First-principles data

compound & space group & theory & result \\
\hline
Ge$_4$Se$_9$ & Pca2$_1$ & r²SCAN+rVV10 & conduction-band mass along the layers 0.73 m0; electron effective mass for density of states calculations 1.1 m0; effective density of states for electrons at T = 300 K 2.7e+19 per cm³; spacing of the two lowest CBs 0.03 eV; m$_h$ 1.7 m0; effective hole mass in the layer plane 1.2 m0 \\
TbBiBr$_6$ & C2 & r²SCAN+rVV10 & conduction-band mass along the layers 2.5 m0; electron effective mass for density of states calculations 4.5 m0; effective density of states for electrons at T = 300 K 2.4e+20 per cm³; spacing of the two lowest CBs 0.04 eV; m$_h$ 2.0 m0; effective hole mass in the layer plane 1.9 m0 \\
AgVP2Se6 & P1 & r²SCAN+rVV10 & conduction-band mass along the layers 8.0 m0; electron effective mass for density of states calculations 5.8 m0; effective density of states for electrons at T = 300 K 3.5e+20 per cm³; energy separation to the next conduction band of the same spin 0.64 eV; E$_{CBM}$(opposite spin) − E$_{CBM}$ 1.01 eV; m$_h$ 1.2 m0 \\
C$_7$H$_7$ClCoN$_2$O$_4$ & C2/c & r²SCAN+rVV10 & conduction-band mass along the layers 7.4 m0; electron effective mass for density of states calculations 8.0 m0; effective density of states for electrons at T = 300 K 5.7e+20 per cm³; energy separation to the next conduction band of the same spin 0.09 eV; E$_{CBM}$(opposite spin) − E$_{CBM}$ 1.47 eV; m$_h$ 19 m0 \\